Calculated properties

At the MACE-MPA-0 (machine-learned potential) level, CsCl-type silver chloride shows a unit-cell volume (2 atoms) of 39.82 Å³.